Calculated properties

Dy₅NiPb₃ intermetallic (P6₃/mcm, No. 193)
functional: r2SCAN
unscreened plasma energy of the conduction electrons: 2.21 eV
smallest principal Drude plasma energy ħω_p: 1.70 eV
lowest plasmon energy ħω_pl: 12.85 eV
opaque-surface solar absorptance α_sol: 49 %
visible light transmittance of a 10 nm film: 29 %
hyperbolic bandwidth: 0.00 eV

Hf4C3Cl2 (P-3m1)
functional: r²SCAN+D4
compression modulus: 76 GPa

DyHgPb intermetallic (F4̄3m, No. 216)
functional: PBEsol
V/N: 28 A^3/atom

Pd₃Se₂S (P4₂/mbc, No. 135)
functional: r2SCAN
electron density-of-states effective mass: 0.51 m_0
conduction band effective density of states N_c at 300 K: 9.1e+18 per cm³
splitting between the lowest and second-lowest conduction bands: 0.00 eV
effective mass of a hole (m*_h): 3.3 m_0
m_dh*: 5.9 m_0
effective density of states in the valence band at 300 K: 3.6e+20 per cm³